Simulation summary

* MgPb₄TeSe₄ in #87: r²SCAN density 7.426 g/cc, mean nearest-neighbour (NN) spacing 2.892 Å, a-axis lattice constant 9.714 Å, c-axis lattice parameter 6.144 Å, mean bond length between the Mg site and its 6 nearest neighbours 2.905 Å
* Si₃As₄ in #215: r²SCAN density 4.20 g/cc, energy relative to the most stable decomposition products 68 meV/atom, atomisation energy per atom 3.68 eV atom⁻¹
* Pd₆Ni₂Co in #69: r²SCAN density 11 g/cc
* a-(Hf₀.₅₄Ti₀.₂₄Zr₀.₂₂)O₂: r2SCAN+rVV10 (remark: a learned potential made the glass) density 7.44 g/cc
* Zn₂Ni₃W in #123: r²SCAN density 11.25 g/cc, mean nearest-neighbour (NN) spacing 2.516 Å, a-axis lattice constant 2.664 Å, c-axis lattice parameter 10.20 Å, mean bond length between the W site and its 12 nearest neighbours 2.633 Å
* Ti₂GaCu₂LiO₈ in #44: r2SCAN+U density 4.80 g/cc, energy relative to the most stable decomposition products 65 meV/atom
* RuIrSn6 in C2/m: r²SCAN density 9.52 g/cc, energy relative to the most stable decomposition products 74 meV/atom, atomisation energy per atom 4.24 eV atom⁻¹, density of states at the Fermi energy 0.39 per eV per atom
* a-B₂₂.₅Al₁₀.₈Ca₈.₃O₅₈.₃: r2SCAN+rVV10 (remark: a learned potential made the glass) density 2.488 g/cc, Young modulus 64.760 GPa, average cation coordination number 4.145, average bond distance 1.823 Å, energy of formation ΔE_f -2.906 eV atom⁻¹
* a-Al₁₅.₅Hf₉.₉Sr₈.₃Y₆O₆₀.₃: r2SCAN+rVV10 (remark: a learned potential made the glass) density 5.474 g/cc, Young modulus 108.669 GPa, average cation coordination number 5.608, average bond distance 2.174 Å, energy of formation ΔE_f -3.488 eV atom⁻¹
* RhZnMgO₄ in #74: r²SCAN density 5.67 g/cc
* Sb₂F₇ in #11: r2SCAN+rVV10 density 4.70 g/cc, energy relative to the most stable decomposition products -11 meV/atom, atomisation energy per atom 3.83 eV atom⁻¹
* Sc5As3Te2 in R-3m: r²SCAN density 5.24 g/cc, energy relative to the most stable decomposition products -1 meV/atom, atomisation energy per atom 4.89 eV atom⁻¹, density of states at the Fermi energy 0.38 per eV per atom
* Ru₃Lu₂Si₅ in #128: r²SCAN density 8.48 g/cc
* Ti6Mn5Ga in Immm: r²SCAN density 6.00 g/cc
* Li4Ni3Mn(PO4)4 in Pm: r2SCAN+U density 3.77 g/cc, energy relative to the most stable decomposition products 4 meV/atom
* a-Hf₁₈.₅Y₁₈.₅O₅₉.₉N₃.₂: r2SCAN+rVV10 (remark: a learned potential made the glass) density 7.290 g/cc, Young modulus 123 GPa, average cation coordination number 6.29, average bond distance 2.204 Å, energy of formation ΔE_f -3.68 eV atom⁻¹
* Be₂ZnSe₃ in #169: r2SCAN+rVV10 density 4.73 g/cc, energy relative to the most stable decomposition products 20 meV/atom, atomisation energy per atom 3.81 eV atom⁻¹
* a-ITZO (Sn:In:Zn = 53:35:12): r2SCAN+rVV10 (remark: a learned potential made the glass) density 6.67 g/cc
* PtCaP in #194: r2SCAN+rVV10 density 7.48 g/cc, energy relative to the most stable decomposition products 31 meV/atom, atomisation energy per atom 5.20 eV atom⁻¹, density of states at the Fermi energy 0.46 per eV per atom
* SnGaAu₂Sr in #119: r²SCAN density 9.474 g/cc, mean nearest-neighbour (NN) spacing 2.870 Å, a-axis lattice constant 4.474 Å, c-axis lattice parameter 11.73 Å, mean bond length between the Ga site and its 4 nearest neighbours 2.725 Å
* Sr₂Si₃ in #63: r²SCAN density 3.50 g/cc; vs expt.: Sr2Si3 (phase not stated): density = 3.197 g/cm³ (X-ray)
* Zn₃Cu₂Sr in #63: r²SCAN density 6.45 g/cc, energy relative to the most stable decomposition products -20 meV/atom, atomisation energy per atom 2.54 eV atom⁻¹, density of states at the Fermi energy 0.38 per eV per atom
* TiInMn₂Te₅ in #143: r2SCAN+rVV10 density 5.36 g/cc, energy relative to the most stable decomposition products 40 meV/atom, atomisation energy per atom 3.59 eV atom⁻¹, density of states at the Fermi energy 0.13 per eV per atom
* Zn₄AuCa₂Si₃ in #115: r²SCAN density 5.72 g/cc